* trigonal Ba3O6Sn2Sr (P-3m1), conduction electrons: HSE06+SOC Seebeck coefficient at 300 K (doping 1e+18 per cm³) -498 μV/K, Seebeck coefficient at 300 K (doping 1e+19 per cm³) -303 μV/K, Seebeck coefficient at 300 K (doping 1e+20 per cm³) -128 μV/K, Seebeck coefficient at 300 K (doping 1e+21 per cm³) -55 μV/K